First-principles data

Calculations on ZrVSi₂O₇ [C2] with r²SCAN+U yield a mean on site force constant (Zr) of 368 N/m, a mean on site force constant (V) of 183 N/m, a mean on site force constant (Si) of 726 N/m and a mean on site force constant (O) of 318 N/m.
Calculations on YAgTe₂ [P3m1] with r²SCAN+rVV10 yield a mean on site force constant (Ag) of 46 N/m, a mean on site force constant (Y) of 89 N/m and a mean on site force constant (Te) of 94 N/m.
Calculations on magnesium ferrite [Cmcm] with r²SCAN+U yield a mean on site force constant (Mg) of 118 N/m, a mean on site force constant (Fe) of 250 N/m and a mean on site force constant (O) of 189 N/m.
Calculations on nickel hydrogencyanamide [Pnnm] with DFT (r2SCAN) yield a mean on site force constant (Ni) of 179 N/m, a mean on site force constant (C) of 927 N/m, a mean on site force constant (N) of 625 N/m and a mean on site force constant (H) of 256 N/m.
Calculations on indium monosulfide [Pnnm] with DFT (r2SCAN) yield a mean on site force constant (In) of 125 N/m and a mean on site force constant (S) of 120 N/m.
Calculations on GaSnMoO6 [P42nm] with r²SCAN+U yield a mean on site force constant (Ga) of 239 N/m, a mean on site force constant (Sn) of 410 N/m, a mean on site force constant (Mo) of 498 N/m and a mean on site force constant (O) of 237 N/m.
Calculations on Ba₃As₂P [P6̄2m] with r²SCAN+rVV10 yield a mean on site force constant (Ba) of 69 N/m, a mean on site force constant (As) of 80 N/m and a mean on site force constant (P) of 93 N/m.
Calculations on HfMoSi [Pnma] with DFT (r2SCAN) yield a mean on site force constant (Hf) of 192 N/m, a mean on site force constant (Mo) of 259 N/m and a mean on site force constant (Si) of 215 N/m.
With DFT (r2SCAN), we obtain for CuPt-type In₀.₅Ga₀.₅P a mean on site force constant (In) of 164 N/m, a mean on site force constant (Ga) of 142 N/m and a mean on site force constant (P) of 180 N/m.
With DFT (r2SCAN), we obtain for AgMg(CO₃)₂ [P1̄] a mean on site force constant (Ag) of 160 N/m, a mean on site force constant (Mg) of 149 N/m, a mean on site force constant (C) of 868 N/m and a mean on site force constant (O) of 398 N/m.
With DFT (r2SCAN), we obtain for B2AsP [P-4m2] a mean on site force constant (B) of 291 N/m, a mean on site force constant (As) of 344 N/m and a mean on site force constant (P) of 346 N/m.
With DFT (r2SCAN), we obtain for Ti₃Ta₂C₄ [C2/m] a mean on site force constant (Ti) of 271 N/m, a mean on site force constant (Ta) of 318 N/m and a mean on site force constant (C) of 269 N/m.
With r²SCAN+rVV10, we obtain for YScSe₃ [R3] a mean on site force constant (Y) of 129 N/m, a mean on site force constant (Sc) of 113 N/m and a mean on site force constant (Se) of 101 N/m.
Calculations on LaMg₂Ni [Cmcm] with DFT (r2SCAN) yield a mean on site force constant (La) of 67 N/m, a mean on site force constant (Mg) of 69 N/m and a mean on site force constant (Ni) of 44 N/m.
Calculations on La₆MnGe₂S₁₄ [P3] with DFT (r2SCAN) yield a mean on site force constant (La) of 114 N/m, a mean on site force constant (Mn) of 66 N/m, a mean on site force constant (Ge) of 267 N/m and a mean on site force constant (S) of 111 N/m.
Calculations on rubidium calcium carbonate fluoride [P6̄2m] with DFT (r2SCAN) yield a mean on site force constant (Rb) of 35 N/m, a mean on site force constant (Ca) of 158 N/m, a mean on site force constant (C) of 898 N/m, a mean on site force constant (O) of 381 N/m and a mean on site force constant (F) of 70 N/m.
With r²SCAN+rVV10, we obtain for ordered MoTe₁.₅Se₀.₅ [P3m1] a mean on site force constant (Mo) of 282 N/m, a mean on site force constant (Te) of 167 N/m and a mean on site force constant (Se) of 163 N/m.
With DFT (r2SCAN), we obtain for CaSi2B2O8 [Pnma] a mean on site force constant (Ca) of 102 N/m, a mean on site force constant (Si) of 784 N/m, a mean on site force constant (B) of 490 N/m and a mean on site force constant (O) of 394 N/m.
Calculations on CsHoS₂ [R3̄m] with r²SCAN+rVV10 yield a mean on site force constant (Cs) of 38 N/m, a mean on site force constant (Ho) of 134 N/m and a mean on site force constant (S) of 97 N/m.
With DFT (r2SCAN), we obtain for MgZn2-type KAu₂ a mean on site force constant (K) of 44 N/m and a mean on site force constant (Au) of 72 N/m.
With DFT (r2SCAN), we obtain for K₂(HCO₃)F·H₂O [P2₁/m] a mean on site force constant (K) of 43 N/m, a mean on site force constant (H) of 246 N/m, a mean on site force constant (C) of 914 N/m, a mean on site force constant (O) of 465 N/m and a mean on site force constant (F) of 59 N/m.
With DFT (r2SCAN), we obtain for KCu₂(SO₄)₂(OH)₂ [C2/m] a mean on site force constant (K) of 47 N/m, a mean on site force constant (Cu) of 302 N/m, a mean on site force constant (H) of 273 N/m, a mean on site force constant (S) of 1149 N/m and a mean on site force constant (O) of 368 N/m.
With DFT (r2SCAN), we obtain for LaY₃V₄O₁₆ [C222] a mean on site force constant (La) of 229 N/m, a mean on site force constant (Y) of 193 N/m, a mean on site force constant (V) of 814 N/m and a mean on site force constant (O) of 239 N/m.
Calculations on Rb₃Mn₂Br₂Cl₅ [I4/mmm] with r²SCAN+U+rVV10 yield a mean on site force constant (Rb) of 25 N/m, a mean on site force constant (Mn) of 84 N/m, a mean on site force constant (Br) of 39 N/m and a mean on site force constant (Cl) of 55 N/m.
With DFT (r2SCAN), we obtain for CaLu2O4 [Cmcm] a mean on site force constant (Ca) of 124 N/m, a mean on site force constant (Lu) of 259 N/m and a mean on site force constant (O) of 161 N/m.
With DFT (r2SCAN), we obtain for CaTi2O5 [Pbam] a mean on site force constant (Ca) of 107 N/m, a mean on site force constant (Ti) of 390 N/m and a mean on site force constant (O) of 210 N/m.
With DFT (r2SCAN), we obtain for SnB₅O₇F₃ [Cmc2₁] a mean on site force constant (Sn) of 84 N/m, a mean on site force constant (B) of 592 N/m, a mean on site force constant (O) of 456 N/m and a mean on site force constant (F) of 195 N/m.
With DFT (r2SCAN), we obtain for HfCuGe2 [P4/nmm] a mean on site force constant (Hf) of 162 N/m, a mean on site force constant (Cu) of 103 N/m and a mean on site force constant (Ge) of 138 N/m.
Calculations on thorium nitride iodide [P4/nmm] with r²SCAN+rVV10 yield a mean on site force constant (Th) of 267 N/m, a mean on site force constant (N) of 195 N/m and a mean on site force constant (I) of 48 N/m.
With DFT (r2SCAN), we obtain for CaAgP [Pnma] a mean on site force constant (Ca) of 85 N/m, a mean on site force constant (Ag) of 50 N/m and a mean on site force constant (P) of 99 N/m.
Calculations on ordered GaSe₀.₅S₀.₅ [P3̄m1] with r²SCAN+rVV10 yield a mean on site force constant (Ga) of 162 N/m, a mean on site force constant (Se) of 145 N/m and a mean on site force constant (S) of 135 N/m.
Calculations on ZnGaAsS [R3m] with DFT (r2SCAN) yield a mean on site force constant (Zn) of 92 N/m, a mean on site force constant (Ga) of 172 N/m, a mean on site force constant (As) of 198 N/m and a mean on site force constant (S) of 135 N/m.